Task: estimate the r2SCAN+rVV10 result for monoclinic C₁₅H₁₄N₂O (space group P2₁).
Answer: average C Bader charge 0.15 e, average H Bader charge 0.11 e, average O Bader charge -1.26 e and average N Bader charge -1.31 e

Q: What does r2SCAN+rVV10 give for C8H16N2O12Se2V2 (space group P-1)?
A: The average N Bader charge is -1.09 e, the average H Bader charge is 0.15 e, the average V Bader charge is 2.12 e, the average C Bader charge is 0.62 e, the average O Bader charge is -1.13 e and the average Se Bader charge is 2.08 e.

Q: What does r2SCAN+rVV10 give for orthorhombic CuSe₂SnTeY (space group Cmcm)?
A: The average Y Bader charge is 1.89 e, the average Cu Bader charge is 0.19 e, the average Sn Bader charge is 0.95 e, the average Te Bader charge is -0.90 e and the average Se Bader charge is -1.07 e.

Task: estimate the r²SCAN result for triclinic Mo₁₃V₂ (space group P1̄).
Answer: average V Bader charge 0.74 e and average Mo Bader charge -0.11 e

Q: What does r2SCAN+rVV10 give for monoclinic MnNa₂Pa₂Se₆ (space group C2/m)?
A: The average Na Bader charge is 0.86 e, the average Mn Bader charge is 1.20 e, the average Pa Bader charge is 2.10 e and the average Se Bader charge is -1.19 e.

Q: What does r²SCAN give for Ba3RhO6 (space group C2/m)?
A: The average Ba Bader charge is 1.57 e, the average Rh Bader charge is 2.02 e and the average O Bader charge is -1.12 e.

Task: estimate the r²SCAN result for rhombohedral Cs₂F₆Li₂Zn (space group R3̄m).
Answer: average Cs Bader charge 0.91 e, average Li Bader charge 0.90 e, average Zn Bader charge 1.51 e and average F Bader charge -0.86 e

Q: What does r²SCAN give for CaRu2PN (space group Cmcm)?
A: The average Ca Bader charge is 1.42 e, the average Ru Bader charge is 0.17 e, the average P Bader charge is -0.49 e and the average N Bader charge is -1.28 e.

Task: estimate the r2SCAN+rVV10 result for C6H2N3Cl3 (space group P21).
Answer: average C Bader charge 0.15 e, average H Bader charge 0.12 e, average N Bader charge -0.17 e and average Cl Bader charge -0.21 e

Task: estimate the r2SCAN+rVV10 result for orthorhombic CuLaS₂SeSr (space group Cmcm).
Answer: average Sr Bader charge 1.54 e, average La Bader charge 1.86 e, average Cu Bader charge 0.33 e, average Se Bader charge -1.19 e and average S Bader charge -1.27 e

Q: What does r²SCAN give for orthorhombic Co₂Ge (space group Pnma)?
A: The average Co Bader charge is -0.04 e and the average Ge Bader charge is 0.07 e.

Task: estimate the r²SCAN result for tetragonal Au₂La₂Sc (space group P4/mbm).
Answer: average La Bader charge 1.35 e, average Sc Bader charge 0.84 e and average Au Bader charge -1.77 e

Task: estimate the r2SCAN+rVV10 result for monoclinic Br₆Fr₅Na (space group C2/m).
Answer: average Fr Bader charge 0.84 e, average Na Bader charge 0.90 e and average Br Bader charge -0.85 e

Task: estimate the r2SCAN+rVV10 result for trigonal AgBiCl₆Mg (space group P3̄1c).
Answer: average Ag Bader charge 0.67 e, average Bi Bader charge 1.75 e, average Mg Bader charge 1.74 e and average Cl Bader charge -0.69 e

Task: estimate the r²SCAN result for rhombohedral MnS₂Sn (space group R3̄m).
Answer: average Mn Bader charge 1.34 e, average Sn Bader charge 0.45 e and average S Bader charge -0.89 e

Task: estimate the r²SCAN result for Sr4IrZn3 (space group Pmm2).
Answer: average Sr Bader charge 1.24 e, average Ir Bader charge -1.97 e and average Zn Bader charge -1.00 e

Q: What does r²SCAN give for cubic AgBa₂O₆Ta (space group Fm3̄m)?
A: The average Ag Bader charge is 1.25 e, the average Ba Bader charge is 1.61 e, the average Ta Bader charge is 2.92 e and the average O Bader charge is -1.23 e.

Task: estimate the r²SCAN result for orthorhombic B₂MnW₂ (space group Immm).
Answer: average W Bader charge 0.79 e, average Mn Bader charge 0.31 e and average B Bader charge -0.94 e

Q: What does r2SCAN+rVV10 give for triclinic C₁₉H₁₄Au₂Cl₂NP (space group P1̄)?
A: The average N Bader charge is -1.57 e, the average H Bader charge is 0.07 e, the average Au Bader charge is 0.22 e, the average C Bader charge is -0.05 e, the average P Bader charge is 2.09 e and the average Cl Bader charge is -0.55 e.

Task: estimate the r²SCAN result for rhombohedral O₆SnSr₄ (space group R3̄c).
Answer: average Sr Bader charge 1.57 e, average Sn Bader charge 2.39 e and average O Bader charge -1.45 e

Task: estimate the r²SCAN result for hexagonal IrRu₃Sc₂ (space group P6₃/mmc).
Answer: average Sc Bader charge 1.61 e, average Ru Bader charge -0.66 e and average Ir Bader charge -1.26 e

Q: What does r²SCAN give for orthorhombic In₅Sn₆Sr₄ (space group Cmc2₁)?
A: The average Sr Bader charge is 1.38 e, the average In Bader charge is -0.02 e and the average Sn Bader charge is -0.90 e.

Q: What does r²SCAN give for orthorhombic Cu₂La₃Ni₂Si₄ (space group Immm)?
A: The average La Bader charge is 1.51 e, the average Ni Bader charge is -0.52 e, the average Cu Bader charge is -0.57 e and the average Si Bader charge is -0.58 e.

Q: What does r²SCAN give for monoclinic La₂O₆PtSr (space group P2₁/c)?
A: The average Sr Bader charge is 1.56 e, the average La Bader charge is 2.13 e, the average Pt Bader charge is 1.57 e and the average O Bader charge is -1.23 e.

Q: What does r²SCAN give for BiIn2TaO8 (space group Cmmm)?
A: The average Bi Bader charge is 2.64 e, the average In Bader charge is 2.04 e, the average Ta Bader charge is 3.07 e and the average O Bader charge is -1.22 e.

Task: estimate the r²SCAN result for trigonal RuSc₃Zn₈ (space group P3m1).
Answer: average Sc Bader charge 1.49 e, average Ru Bader charge -0.83 e and average Zn Bader charge -0.46 e

Task: estimate the r²SCAN result for orthorhombic NiRhY₆ (space group Pmc2₁).
Answer: average Y Bader charge 0.92 e, average Ni Bader charge -2.61 e and average Rh Bader charge -2.89 e

Q: What does r²SCAN give for HfNi4Pd (space group F-43m)?
A: The average Hf Bader charge is 1.79 e, the average Ni Bader charge is -0.30 e and the average Pd Bader charge is -0.58 e.

Q: What does r2SCAN+rVV10 give for triclinic Cl₂F₆O₂Sb (space group P1̄)?
A: The average Sb Bader charge is 3.40 e, the average Cl Bader charge is 0.28 e, the average O Bader charge is 0.16 e and the average F Bader charge is -0.71 e.

Task: estimate the r²SCAN result for monoclinic BaGe₂Ni₃ (space group C2/m).
Answer: average Ba Bader charge 1.21 e, average Ni Bader charge -0.16 e and average Ge Bader charge -0.36 e

Q: What does r2SCAN+rVV10 give for monoclinic CeCl₄F₂Rb₂ (space group C2/m)?
A: The average Rb Bader charge is 0.89 e, the average Ce Bader charge is 2.37 e, the average Cl Bader charge is -0.69 e and the average F Bader charge is -0.69 e.

Q: What does r²SCAN give for Rh3SnB (space group P4/mbm)?
A: The average Rh Bader charge is -0.31 e, the average Sn Bader charge is 0.87 e and the average B Bader charge is 0.06 e.